| Compound | Symmetry | Case | Functional | Remark | Largest ratio of power factor to scattering time at 300 K [×10¹⁰ W/(m K² s)] | Largest ratio of power factor to scattering time at 600 K [×10¹⁰ W/(m K² s)] | Largest ratio of power factor to scattering time at 900 K [×10¹⁰ W/(m K² s)] |
|---|---|---|---|---|---|---|---|
| SrSn3Se4 | Pm | holes | r2SCAN+SOC | The undoped crystal's own electrons and holes change the coefficient by 10 μV/K or more up to 10¹⁸ per cm³ at 900 K, and the second set's often at heavier doping and lower temperature too. Those values hang on the gap, and on giving electrons and holes the same relaxation time. r2SCAN usually makes a gap too narrow. HSE06 gives these bands a gap of 0.83 eV | 4.2 | 15 | 28 |